Computed values

r2SCAN run on Ru2GaB2 [I4/mmm] finished: bulk modulus = 255 GPa
r2SCAN+rVV10 run on Nb(110) deposited on HfO2(101) (tetragonal zirconia type) (remark: this method failed a lab check: a work of adhesion's change between two substrates) finished: work of separation = 2.03 J/m², work of adhesion (at most twice the metal's surface energy) = 2.03 J/m², contact angle = 100 degrees
r2SCAN run on Ag1 Mg1 O7 P2 [C2] finished: energy above hull = 1 meV/atom, cohesive energy = 5.02 eV/atom, density = 4.05 g/cm³
HSE06 run on Pb15 Rh1 S32 [C2] (remark: the magnetic order is undecided) finished: net moment = 0.01 μB per atom
r2SCAN+SOC run on Br3 Cl1 I3 Nb3 Se1 [P3m1] finished: valence spin splitting = 18 meV, valence spin splitting coefficient α = 0.12 eV Å, conduction spin splitting = 0.00 meV
r2SCAN+U run on Cl2 Cs3 F5 Mn2 [I4/mmm] finished: electron density of states mass = 0.47 m_e, effective density of conduction states at 300 K = 8.2e+18 per cm³, distance to the next conduction band of its spin = 0.50 eV, hole mass = 27 m_e, hole density of states mass = 18 m_e, effective density of valence states at 300 K = 1.9e+21 per cm³
r2SCAN with HSE06 band edges run on Al1 In1 P2 [P-4m2], phosphorus monovacancy finished: transition level above valence band (-1/-2) = 2.15 eV, transition level below conduction band (-1/-2) = 0.12 eV
r2SCAN run on Na2SnOsO6 [P21/c] finished: density = 6.60 g/cm³, energy above competing phases = 63 meV/atom, cohesive energy = 4.63 eV/atom
r2SCAN run on Cr1 Ni4 Sc1 [F-43m] finished: absorption of a small sphere in water (400 to 700 nm) = 18 μm²/μm³, absorption of a small sphere in water (700 to 1350 nm) = 3.9 μm²/μm³
r2SCAN run on ullmannite-type BiIrSe (remark: signs depend on the cell's orientation) finished: electrons' part of the Pockels coefficient (r41) = 0.87 pm/V
r2SCAN run on Al5 Ga4 Zn2 [P-1] finished: bulk modulus = 70 GPa
PBEsol+DMFT run on D019 Fe3Ga [P63/mmc] finished: largest lasting moment of a d shell in the paramagnet = 1.461 μB, largest instantaneous moment of a d shell = 2.183 μB
r2SCAN+D3(BJ) run on Br3 Y1 [R-3] finished: mean electron mass = 1.63 electron masses
r2SCAN+U run on Co1 Ge4 O10 [P42/mnm] finished: net moment = 0.00 μB per atom
r2SCAN run on M'-type GdTaO4 finished: mean spins with what they induce (Gd) = 7 μB
HSE06 run on Al1 Ge1 Li3 O5 [Pna21] finished: calculated least direct gap = 6.09 eV